Computed values

With HSEsol, we obtain for cubic strontium nickel tungstate [#225] (remark: other calculations of this phase find no net moment) a net moment per formula unit of 2.0 μB.
Calculations on Zn₂MoHf₃ [#65] with DFT-r2SCAN yield a net moment per formula unit of 0.00 μB.
With r2SCANh, we obtain for Pb₃GeO₅ [#4] a net moment per formula unit of 0.00 μB.
With DFT-r2SCAN, we obtain for FeHf₂Ge [#11] a net moment per formula unit of 0.00 μB.